First-principles data

| crystal | symmetry | system | theory | remark | result | expt. |
|---|---|---|---|---|---|---|
| Ca₈Pt₂Au | Cm | - | r²SCAN | - | free-carrier plasma frequency 2.50 eV; √⟨v_F²⟩ 3.22 ×10⁵ m/s; ρ_0 × λ 27.4 ×10⁻¹⁶ Ω m²; ħω_p,min 2.37 eV; largest principal plasma frequency 2.66 eV; ρ_0λ along the best axis 24.3 ×10⁻¹⁶ Ω m² | - |
| C₉H₁₀N₂O₄ | P1̄ | - | r2SCAN+rVV10 | - | m_h* at 2° from [111̄] 3.4 m_e; hole eff. mass (14° from a) 17 m_e | - |
| K2ZrSi2O7 | P21/c | - | r²SCAN | - | principal component of the electric field gradient at the zirconium site 2.70 ×10²¹ V/m²; Zr quadrupolar asymmetry parameter η_Q 0.98; absolute value of eQV_zz/h at the zirconium nucleus 11.5 MHz; highest Zr NQR frequency 3.05 MHz | - |
| Hf₂Rh₂Au | P4/mbm | - | r²SCAN | - | bare conduction-electron plasma energy E_p 3.51 eV; lowest unscreened intraband plasma energy over electric-field directions 2.84 eV; lowest volume plasmon energy E_p 12.29 eV; fraction of incident sunlight absorbed by an opaque specimen 44 %; T_vis of a 10 nm film 27 %; width of the hyperbolic region 0.00 eV | - |
| Ga₁₀Al₆PSe₁₃S₂ | P3m1 | middle dopant pair | HSE06+D3(BJ) | - | calculated largest spacing between adjacent energy levels near the Fermi level 0.758 eV; calculated energy separation between the highest filled and lowest empty states 0.758 eV | - |
| Tl₃BS₃ | P2₁/m | S on the Tl site (S_Tl), 4f site at (0.28, 0.55, 0.67) | r2SCAN with HSE06 band edges | further charges may be stable | number of unpaired electrons per defect of charge +1 0.00; number of unpaired electrons per defect of charge 0 1 | - |
| C₉H₅N | P1̄ | at 2 GPa | HLE16 | doubtful | average electron effective mass 4.66 m_e | - |
| LaInGa2 | P4/mmm | - | r²SCAN | - | bare conduction-electron plasma energy E_p 5.86 eV; lowest unscreened intraband plasma energy over electric-field directions 5.54 eV; lowest volume plasmon energy E_p 12.81 eV; plasmonic figure of merit −ε′/ε″ at 633 nm 0.80; fraction of incident sunlight absorbed by an opaque specimen 27 %; T_vis of a 10 nm film 19 % | - |
| Y8Zn2Ga | C2/m | - | r²SCAN | - | single-crystal elastic constant C46 -1.8 GPa | - |
| LaCoPdSb₂ | Cmme | Mn at the Co position (Mn_Co), sublattice concentration 1/6 | PBEsol | - | density of states within about 0.4 eV of the Fermi energy 0.566 states/eV per atom; spin polarisation near the Fermi level -10.10 %; total magnetization of the cell 2.2 μB; largest local spin magnetic moment μ_spin 2.396 μB | - |
| CsLa(SO₄)₂ | P3̄ | - | r²SCAN | - | ΔE_hull 55 meV atom⁻¹; cohesive energy (E_coh) 5.01 eV per atom; calculated density 3.40 g cm⁻³ | CsLa(SO4)2 (monoclinic, P21/c): density = 4.13 g/cm³ (calculated from X-ray cell) |
| Rb2PdBi2 | Cmcm | - | r2SCAN+SOC | - | energy separation of the spin-split valence bands 0.00 meV; coefficient α of the SOC-induced valence-band spin splitting 0.00 eV Å; magnitude of the conduction-band spin splitting 0.00 meV; k-linear conduction-band spin-splitting coefficient 0.00 eV Å | - |
| Zr4SnC3 | P63/mmc | - | r²SCAN | - | average interband ε₂ between 800 and 2500 nm 26 | - |
| Ag₃VO₄ | I4̄2m | - | r2SCAN+SOC | The undoped crystal's own electrons and holes change the coefficient by 10 μV/K or more up to 10¹⁸ per cm³ at 600 K and up to 10¹⁹ at 900 K, and the second set's often at heavier doping and lower temperature too. Those values, of which some even have their sign reversed, hang on the gap, and on giving electrons and holes the same relaxation time. r2SCAN usually makes a gap too narrow. HSE06 gives these bands a gap of 1.98 eV | undoped electrical conductivity over relaxation time at 600 K 0.0028 ×10¹⁸ per Ω m s; undoped electrical conductivity over relaxation time at 900 K 0.077 ×10¹⁸ per Ω m s | - |
| BaNbV2O8 | C2/m | - | r2SCAN+U | - | transport spin polarisation 100 % | - |
| K₂NaBAs₂ | C2/m | - | r2SCAN+rVV10 shifted to the HSE06 gap | - | refractive index n (λ → ∞) 2.27; electronic contribution to the dielectric constant 5.17; real part of the complex refractive index at 589 nm 2.61; optical anisotropy Δn in the long-wavelength limit 0.485; optical birefringence at 589 nm 0.804; direct absorption edge (α = 1 μm⁻¹) 2.61 eV | - |
| beta-Ga2Se3 | Cc | - | r2SCAN+D3 | - | formation energy -0.70 eV per atom | Ga2Se3 (phase not stated): formation enthalpy = -406 kJ/mol, or -0.841 eV/atom (298 K, emf cell) |
| Y3Ag2Al7 | R-3m | - | r²SCAN | - | highest phonon energy ħω_max 50 meV | - |
| CoAl₂O₄ | P3m1 | - | r2SCAN+U | - | single-crystal elastic constant C11 372 GPa; single-crystal elastic constant C12 140 GPa; single-crystal elastic constant C13 119 GPa; single-crystal elastic constant C33 396 GPa; single-crystal elastic constant C44 86.3 GPa; single-crystal elastic constant C14 -34.5 GPa | - |
| MoO3 | Cmcm | holes | r2SCAN+SOC | - | maximum power factor divided by relaxation time at 300 K 32 ×10¹⁰ W/(m K² s); maximum power factor divided by relaxation time at 600 K 62 ×10¹⁰ W/(m K² s); maximum power factor divided by relaxation time at 900 K 84 ×10¹⁰ W/(m K² s) | - |
| Mn₂HfS₄ | P4₁22 | - | r2SCAN shifted to the HSE06 gap | - | refractive index n (λ → ∞) 2.65; electronic contribution to the dielectric constant 7.02; real part of the complex refractive index at 589 nm 2.94; optical anisotropy Δn in the long-wavelength limit 0.010; optical birefringence at 589 nm 0.018; direct absorption edge (α = 1 μm⁻¹) 2.13 eV | - |
| (110)-oriented NaCaP surface | F4̄3m | 19.0 Å slab | PBEsol | - | valence band maximum below the vacuum level 3.87 eV | - |
| MgZnSnO₄ | Imma | positive charge carriers (holes) | r2SCAN+SOC | - | Seebeck coefficient S at T = 300 K and doping concentration 1e+18 cm⁻³ 713 uV/K; Seebeck coefficient S at T = 300 K and doping concentration 1e+19 cm⁻³ 515 uV/K; Seebeck coefficient S at T = 300 K and doping concentration 1e+20 cm⁻³ 319 uV/K; Seebeck coefficient S at T = 300 K and doping concentration 1e+21 cm⁻³ 149 uV/K | - |
| Sc₄As₃S | Cmmm | biaxially strained by -2% in the (001) plane | PBEsol | - | lowest Γ-point phonon frequency excluding acoustic modes (imaginary reported as negative) 115.2 cm⁻¹ | - |
| Sr₂Ga₇Al | P4̄m2 | - | r²SCAN | metallic, and in good metals electrons carry most of the heat | bulk/shear modulus ratio 1.82; longitudinal sound velocity v_L 4.31 km/s; transverse acoustic velocity 2.43 km/s; mean sound velocity v_m 2.70 km/s; Debye temperature θ_D 292 K; minimum lattice thermal conductivity κ_min 0.67 W/(m·K) | - |
| NaTiBr₄ | P2/m | - | r2SCAN+U+rVV10 | - | principal component of the electric field gradient at the sodium site -0.38 ×10²¹ V/m²; Na quadrupolar asymmetry parameter η_Q 0.43; absolute value of eQV_zz/h at the sodium nucleus 0.957 MHz; highest Na NQR frequency 0.493 MHz; principal component of the electric field gradient at the titanium site 5.00 ×10²¹ V/m²; Ti quadrupolar asymmetry parameter η_Q 0.09 | - |
| Na₃CmI₆ | C2 | - | r2SCAN+rVV10 shifted to the HSE06 gap | - | refractive index n (λ → ∞) 1.89; electronic contribution to the dielectric constant 3.57; real part of the complex refractive index at 589 nm 1.94; optical anisotropy Δn in the long-wavelength limit 0.006; optical birefringence at 589 nm 0.007; ν_d 25 | - |
| La₃Co₄Ni₁₁ | Cmmm | u: 6.5, double counting: fixed, bands: pbesol, kelvin: 600 | PBEsol+DMFT at 600 K with U = 6.5 eV and a fixed double counting | - | percentage of magnetic-ion-derived states at the poorer edge of the DMFT gap E_g, reported as 0 if E_g is zero or set by a wide band 0.00 % | - |
| Pd₅GaTe | P4/mmm | - | r²SCAN | - | g(E_F) 0.47 per eV per atom | - |
| Sr₃Pd₈Ag | R3m | - | r²SCAN | - | Sr 4d projected DOS at the Fermi level (states/eV per Sr atom) 0.20; Pd 4d projected DOS at the Fermi level (states/eV per Pd atom) 0.59; Ag 4d projected DOS at the Fermi level (states/eV per Ag atom) 0.017 | - |
| (0001)-oriented Sc₈C₄N surface | R3̄m | top layer a half layer of N, then 3 Sc | r²SCAN | - | surface energy σ 1.35 J m-2 | - |
| Sm₃Rh₂ | R3̄ | - | r²SCAN | - | colour parameter L* 80; redness (a*) -1; CIELAB b* 0.00; chroma in the CIE L*a*b* colour space 1 | - |